First-principles data

1. monoclinic YSc$_2$Al$_3$N$_6$ (space group #8): r²SCAN unit cell volume 264.2 Å³, number of atoms in the cell 24
2. InGaAl4P2As4 (space group Cm, No. 8): GGA-PBEsol unit cell volume (24 atoms) 545.7 Å³